{"compound": "cubic Cr₄InS₈", "space_group": "F4̄3m, #216", "method": "HSE06", "theoretical gap of one spin [eV]": 1.93}
{"compound": "monoclinic NbMgF₆", "space_group": "C2/m, #12", "method": "r2SCAN", "Curie temperature [K]": 0.94, "mean field temperature [K]": 1.3, "Curie Weiss temperature [K]": 1.3, "magnon bandwidth [meV]": 1.4, "spin wave stiffness [meV Å²]": 2.8, "exchange stiffness [pJ/m]": 0.01}
{"compound": "cubic Rh₃PaH", "space_group": "Pm3̄m, #221", "method": "r2SCAN", "states at Fermi level with spin-orbit coupling [per eV per atom]": 0.71}
{"compound": "cubic Cu₇Rh", "space_group": "Fm3̄m, #225", "method": "r2SCAN+rVV10", "formation energy [eV per atom]": 0.01}
{"compound": "monoclinic gallium telluride", "space_group": "C2/m, #12", "method": "rVV10", "lowest optical phonon at the zone centre (negative if imaginary) [cm⁻¹]": 38.70}
{"compound": "orthorhombic CuRbSe₄", "space_group": "P2₁2₁2₁, #19", "method": "r2SCAN", "bulk modulus [GPa]": 17}
{"compound": "triclinic FeSeO₄F", "space_group": "P1̄, #2", "system": "T = 300 K", "method": "r2SCAN+U", "cubic forces at classical thermal displacements percent of harmonic": 16, "four phonon percent of heat carrying phonons scattering": 18, "tunnelling percent of conductivity": 10}
{"compound": "tetragonal SnGaAg", "space_group": "P4/nmm, #129", "method": "r2SCAN", "states at the Fermi level per eV per atom of its element (Ag 4d)": 0.071, "states at the Fermi level per eV per atom of its element (Ga 4s)": 0.15, "states at the Fermi level per eV per atom of its element (Ga 4p)": 0.26, "states at the Fermi level per eV per atom of its element (Sn 5s)": 0.087, "states at the Fermi level per eV per atom of its element (Sn 5p)": 0.44}